| formula | symmetry | case | theory | remark | result |
|---|---|---|---|---|---|
| alpha-quartz SiO2 | P3221 | Ga on Si's site, in the growth that favours it most | r²SCAN with HSE06 band edges | further charges may be stable | defect formation energy of the 0 charge state for E_F at the valence band edge 2.11 eV; defect formation energy of the -1 charge state for E_F at the valence band edge 4.70 eV |
| HgCd2S3 | Cmc2_1 | Hg vacancy, in the growth limit that most favours this defect | r²SCAN+rVV10 with HSE06 band edges | further charges may be stable | defect formation energy of the +4 charge state for E_F at the valence band edge 1.33 eV; defect formation energy of the +2 charge state for E_F at the valence band edge 1.31 eV; defect formation energy of the +1 charge state for E_F at the valence band edge 2.10 eV; defect formation energy of the 0 charge state for E_F at the valence band edge 2.40 eV; defect formation energy of the -1 charge state for E_F at the valence band edge 2.97 eV; defect formation energy of the -2 charge state for E_F at the valence band edge 3.75 eV |
| MgHgSe2 | P-4m2 | F on the Se site, in the growth limit that most favours this defect | r²SCAN+rVV10 with HSE06 band edges | - | defect formation energy of the +1 charge state for E_F at the valence band edge 0.09 eV; defect formation energy of the -1 charge state for E_F at the valence band edge 2.68 eV |
| BaYAgSe3 | Cmcm | K on Ba's site, in the growth that favours it most | r²SCAN+rVV10 with HSE06 band edges | - | defect formation energy of the 0 charge state for E_F at the valence band edge 0.69 eV; defect formation energy of the -1 charge state for E_F at the valence band edge 0.72 eV |
| Zn3SeS2 | Cc | S vacancy, under growth conditions most conducive to the defect, on the 4a site at (0.39, 0.25, 0.63) | r²SCAN with HSE06 band edges | further charges may be stable | defect formation energy of the +2 charge state for E_F at the valence band edge -0.82 eV; defect formation energy of the +1 charge state for E_F at the valence band edge 1.10 eV; defect formation energy of the 0 charge state for E_F at the valence band edge 2.23 eV; defect formation energy of the -1 charge state for E_F at the valence band edge 4.75 eV; defect formation energy of the -2 charge state for E_F at the valence band edge 7.27 eV; defect formation energy of the -3 charge state for E_F at the valence band edge 11.23 eV |
| HgGa4As4Se | R3m | Ga-on-Hg antisite defect, in the growth limit that most favours this defect | r²SCAN+rVV10 with HSE06 band edges | - | defect formation energy of the +1 charge state for E_F at the valence band edge -0.53 eV; defect formation energy of the 0 charge state for E_F at the valence band edge 0.45 eV |
| SrSn3S4 | Pm | Fe on Sn's site, site 1a at 0.21 0 0.51, in the growth that favours it most | r²SCAN+rVV10 with HSE06 band edges | - | defect formation energy of the 0 charge state for E_F at the valence band edge 0.98 eV; defect formation energy of the -1 charge state for E_F at the valence band edge 1.92 eV; defect formation energy of the -2 charge state for E_F at the valence band edge 3.17 eV |
| Mg3WO6 | R-3 | C on the O site, Wyckoff position 18f (0.02, 0.19, 0.89), at the chemical potential limit most favorable to the defect | r²SCAN with HSE06 band edges | further charges may be stable | defect formation energy of the -2 charge state for E_F at the valence band edge 11.88 eV |
| BiMgVO5 | P2_1/c | H interstitial defect, in the growth limit that most favours this defect | r²SCAN with HSE06 band edges | - | defect formation energy of the +1 charge state for E_F at the valence band edge -1.75 eV; defect formation energy of the 0 charge state for E_F at the valence band edge 1.45 eV; defect formation energy of the -1 charge state for E_F at the valence band edge 5.33 eV |
| Ba3Ti2O7 | Fmm2 | Ti vacancy, in the growth limit that most favours this defect | r²SCAN with HSE06 band edges | further charges may be stable | defect formation energy of the -4 charge state for E_F at the valence band edge 10.08 eV |
| Y3Au3Bi4 | I-43d | interstitial Y, in the growth limit that most favours this defect | r²SCAN+rVV10 with HSE06 band edges | further charges may be stable | defect formation energy of the +3 charge state for E_F at the valence band edge 3.08 eV; defect formation energy of the +2 charge state for E_F at the valence band edge 3.68 eV |
| barium trimolybdate | P2_1/c | Ta on the Mo site, 4e site, x = 0.33, y = 0.65, z = 0.63, in the growth limit that most favours the defect | r²SCAN with HSE06 band edges | further charges may be stable | defect formation energy of the 0 charge state for E_F at the valence band edge 2.21 eV; defect formation energy of the -1 charge state for E_F at the valence band edge 3.56 eV |
| Ca2VO4Cl | Pbcm | H interstitial defect, in the growth limit that most favours this defect | r²SCAN with HSE06 band edges | - | defect formation energy of the +1 charge state for E_F at the valence band edge -1.62 eV; defect formation energy of the 0 charge state for E_F at the valence band edge 1.79 eV; defect formation energy of the -1 charge state for E_F at the valence band edge 5.81 eV |
| La3NbO4Se2F2 | Pnma | F vacancy, Wyckoff 4c, x = 0.06, y = 0.25, z = 0.83, in the chemical potential limit that most favors the defect | r²SCAN with HSE06 band edges | further charges may be stable; By its imaginary polar vibration the perfect crystal would distort at 0 K, and these numbers are for the undistorted form | defect formation energy of the +1 charge state for E_F at the valence band edge -0.88 eV; defect formation energy of the 0 charge state for E_F at the valence band edge 1.26 eV |
| beryllium phosphinate | P4_12_12 | O vacancy, 8b (0.06, 0.71, 0.97), μ_i set by the competing phases the host would decompose into | r²SCAN+rVV10 with HSE06 band edges | further charges may be stable | defect formation energy of the +2 charge state for E_F at the valence band edge -3.77 eV; defect formation energy of the +1 charge state for E_F at the valence band edge -0.61 eV; defect formation energy of the 0 charge state for E_F at the valence band edge 1.33 eV |
| Cd2TeSe | P-4m2 | interstitial Se, in the growth limit that most favours this defect | r²SCAN+rVV10 with HSE06 band edges | - | defect formation energy of the 0 charge state for E_F at the valence band edge 1.51 eV; defect formation energy of the -1 charge state for E_F at the valence band edge 3.66 eV; defect formation energy of the -2 charge state for E_F at the valence band edge 5.20 eV |